{"formula": "Mn3K2S4", "sg": "#13", "xc": "r2SCAN", "isochoric heat capacity (50 K) [J/(mol K)]": 68.4, "isochoric heat capacity (100 K) [J/(mol K)]": 135.0, "isochoric heat capacity (200 K) [J/(mol K)]": 191.7, "isochoric heat capacity (298 K) [J/(mol K)]": 207.9, "isochoric heat capacity (600 K) [J/(mol K)]": 220.5, "isochoric heat capacity (1000 K) [J/(mol K)]": 223.2}
{"formula": "cubic quadruple perovskite Mn7CdO12", "xc": "r2SCAN+U", "isochoric heat capacity (50 K) [J/(mol K)]": 62, "isochoric heat capacity (100 K) [J/(mol K)]": 156, "isochoric heat capacity (200 K) [J/(mol K)]": 314, "isochoric heat capacity (298 K) [J/(mol K)]": 394, "isochoric heat capacity (600 K) [J/(mol K)]": 468, "isochoric heat capacity (1000 K) [J/(mol K)]": 488}